DFT-PBE predicts that Hf3Co2Si3 in Cmcm has a net magnetic moment per f.u. of 0.00 μ_B.